Simulation summary

formula; space group; theory; result
ZrNiGa; P-62m; r2SCAN+rVV10; "cell volume (Z = 3) 138.6 Å³; volume per atom 15.40 Å³"
CsKSn₂O₃; C2, monoclinic; MACE-MPA-0+D3(BJ) (machine-learned potential); cell volume (28 atoms) 687.3 Å³
SrIrPdGaSn; P4/nmm; r2SCAN meta-GGA; "cell volume 210.8 Å³; number of atoms in the cell 10"
zinc-blende magnesium telluride; -; PBE+D3; "cell volume 269.4 Å³; number of formula units Z 4"
Ru; Fm-3m; GFN1-xTB (tight binding); "cell volume 56.23 Å³; number of atoms in the cell 4"
Na2FeCuAs2; P-4m2; r2SCAN meta-GGA; "cell volume 112.7 Å³; number of atoms in the cell 6"
KCuHfS3; Cmcm; PET-OMat-S (machine-learned potential); "cell volume (24 atoms) 521.0 Å³; volume per atom 21.71 Å³"
Y₁₀NiSi₅; Fmm2, orthorhombic; r2SCAN meta-GGA; cell volume (Z = 4) 1542 Å³